* Al3PtLi2O6 (space group P6_3/mmc, hexagonal): r²SCAN least plasma energy over polarisations 0.01 eV, ratio of the second-greatest to the greatest of the three principal plasma energies 1, share of sunlight that a flat surface absorbs 69 %, transmittance of daylight through a film 10 nm thick 84 %, plasmonic quality −ε1/ε2 at 633 nm 0.00, reflectance at 633 nm 14 %
* ZrRh4Zn2Ga (space group P4/mmm), (001) surface, ending in ZnGa over 2 Rh: r²SCAN work function 3.20 eV
* P4/mmm K2PtCl4(100) on F-43m GaAs(111)B: r2SCAN+rVV10 work of separation 0.307 J/m², shortest distance across 2.56 Å, interface dipole -1.90 eV
* titanium arsenide (space group P-6m2, hexagonal), -3% (0001) biaxial strain: HSE12s lowest optical phonon at the zone centre (negative if imaginary) 258.3 cm⁻¹
* Pd2Y5Sb (space group I4/mcm, tetragonal): r²SCAN reflectance (450 nm) 31 %, reflectance (550 nm) 47 %, reflectance (633 nm) 54 %, reflectance (650 nm) 55 %
* Mg3CaSiN4 (space group I4_1/a, tetragonal), nitrogen vacancy (V_N), on the 16f position with (x, y, z) = (0.1, 0.42, 0.45): r2SCAN with HSE06 band edges (remark: further charges may be stable) zero phonon line (electron capture at charge +2) 2.66 eV, relaxation energy (electron capture at charge +2) 0.86 eV, mean phonon energy (electron capture at charge +2) 61 meV, lower bound on the Huang Rhys factor (electron capture at charge +2) 14.2, classical barrier to nonradiative capture (electron capture at charge +2) 0.93 eV, emission peak if radiative (electron capture at charge +2) 1.80 eV
* TiHf3O8 (space group P-1, triclinic), native oxygen interstitial (O_i): r2SCAN with HSE06 band edges transition level above valence band (+2/+1) 0.66 eV, transition level below conduction band (+2/+1) 3.92 eV, transition level above valence band (+1/0) 1.13 eV, transition level below conduction band (+1/0) 3.46 eV, transition level above valence band (0/-2) 2.21 eV, transition level below conduction band (0/-2) 2.38 eV
* RbLuO2 (space group R-3m), O vacancy: DD-RSH-CAM (remark: further charges may be stable) transition level above valence band (+2/+1) 3.52 eV, transition level below conduction band (+2/+1) 3.19 eV, transition level above valence band (+1/0) 4.99 eV, transition level below conduction band (+1/0) 1.71 eV
* CdPbCaO2Cl2 (space group Cm, monoclinic): r²SCAN calculated least direct gap with spin-orbit coupling 3.24 eV
* WAl2O6 (space group P-31m, trigonal): DD-r2SCANH with spin-orbit coupling calculated band gap 4.37 eV
* FeV5Te12 (space group P21/m): r2SCAN+rVV10 magnetisation 0.23 T, spin polarisation at Fermi level 16 %
* Nb2SiTe4 (space group P-1, triclinic): r2SCAN+rVV10 exfoliation energy 20.7 meV/Å², exfoliation energy 74 meV/atom, layer ionisation energy 4.83 eV
* CB4Cl6O (space group R3m): B1WC calculated band gap 5.38 eV
* Ga2Ag2Te3S (space group C2, monoclinic), free holes: r2SCAN with spin–orbit coupling (remark: The undoped crystal's own electrons and holes change the coefficient by 10 μV/K or more up to 10¹⁸ per cm³ at 900 K, and the second set's often at heavier doping and lower temperature too. Those values hang on the gap, and on giving electrons and holes the same relaxation time. r2SCAN usually makes a gap too narrow. HSE06 gives these bands a gap of 1.32 eV) highest power factor over relaxation time (with a coefficient of at least 100 microvolt per K, 300 K) 4.7 ×10¹⁰ W/(m K² s)
* Fe2Y7Te2 (space group Imm2, orthorhombic): r²SCAN states at the Fermi level per eV per atom of its element (Y 4d) 0.37, states at the Fermi level per eV per atom of its element (Fe 3d) 0.22, states at the Fermi level per eV per atom of its element (Te 5s) 0.006, states at the Fermi level per eV per atom of its element (Te 5p) 0.036
* CuKH2 (space group C2/m, monoclinic): HSE calculated band gap 2.23 eV
* Ga3InP2As2 (space group Cm, monoclinic): GGA-PBEsol lattice constant a 13.25 Å, lattice constant b 3.995 Å, lattice constant c 6.940 Å, density 4.917 g/cm³, mean distance to the nearest neighbour 2.399 Å, β of the conventional cell 99.92 °
* Ru2ZrAl (space group Fm-3m): r²SCAN states at the Fermi level per eV per atom of its element (Ru 4d) 0.96, states at the Fermi level per eV per atom of its element (Zr 4d) 0.54, states at the Fermi level per eV per atom of its element (Al 3p) 0.37
* Al4Mo (space group Cmmm, orthorhombic): G₀W₀@r2SCAN lifetime of electrons at 2 eV by G0W0 4.9 fs, inelastic mean free path of electrons at 2 eV by G0W0 2.71 nm, inelastic mean free path of electrons at 5 eV by G0W0 1.4 nm, lifetime of holes at 2 eV by G0W0 3.6 fs, inelastic mean free path of holes at 2 eV by G0W0 1.5 nm
* Ir2Sc2FeNa3O9 (space group P-6m2, hexagonal): HSE calculated band gap 0.93 eV
* Al5Pt3Sc2 (space group Cmc2_1, orthorhombic): isotropic Eliashberg theory in r2SCAN superconducting temperature by isotropic Eliashberg theory in r2SCAN 0.4 K
* orthorhombic Cu2ZnSiS4 (010)/t-ZrO2 (101) heterojunction: r2SCAN+rVV10 with HSE06 band edges valence offset (film less substrate) 2.78 eV, conduction offset (film less substrate) -0.211 eV
* AgRu2W (space group Cmcm, orthorhombic): GGA-PBEsol lowest optical phonon at the zone centre (negative if imaginary) 69.00 cm⁻¹, electron-phonon coupling constant λ 0.623, electrons' mean free path at 300 K 2.299 nm
* cubic Rb2Se (111)/cubic BaSnO3 (100) stack: r2SCAN+rVV10 work of separation 0.743 J/m², shortest distance across 2.62 Å, interface dipole -1.74 eV
* Pt6CaB2 (space group P6/mmm, hexagonal): r²SCAN (remark: metallic, and in good metals electrons carry most of the heat) electronic thermal conductivity by Wiedemann Franz at 300 K 93 W/(m K), bulk over shear modulus 3.72, longitudinal sound speed 4.20 km/s, transverse sound speed 1.87 km/s, mean sound speed 2.11 km/s, Debye temperature 247 K, minimum lattice thermal conductivity 0.69 W/(m K)
* In7Zn4La3 (space group C2/m, monoclinic): r²SCAN permittivity at 633 nm (ε1) -7.1, permittivity at 633 nm (ε2) 26
* I4/mmm Sr2TiO4(001) on Fd-3m Ge(100): r2SCAN+rVV10 shortest distance across 1.96 Å, interface dipole -3.34 eV
* Ga2Rh4Ca3 (space group C2/m, monoclinic): r²SCAN interband ε2 (3 eV) 11, interband ε2 (5 eV) 4.0
* Bi3AuZr5 (space group P6_3/mcm, hexagonal): r²SCAN nearest neighbours (Zr–Au) 2.84 Å, nearest neighbours (Zr–Zr) 2.98 Å, nearest neighbours (Zr–Bi) 3.04 Å
* SrZnSi (space group P63/mmc), holes: r2SCAN with spin–orbit coupling (remark: The undoped crystal's own electrons and holes change the coefficient by 10 μV/K or more up to 10²⁰ per cm³ at 300 K, up to 10²⁰ at 600 K and up to 10²¹ at 900 K, and the second set's often at heavier doping and lower temperature too. Those values, of which some even have their sign reversed, hang on the overlap, and on giving electrons and holes the same relaxation time. r2SCAN can close a real gap. HSE06 gives these bands no gap) Seebeck coefficient at 300 K (doping 1e+21 per cm³) 15 μV/K
* Zr2NbC (space group Cmcm, orthorhombic), +2% (010) biaxial strain: HSE lowest optical phonon at the zone centre (negative if imaginary) -89.58 cm⁻¹
* Y3S2 (space group R-3m, rhombohedral): r²SCAN resistivity times mean free path along worst axis 36.0 ×10⁻¹⁶ Ω m², spin polarisation of current 36 %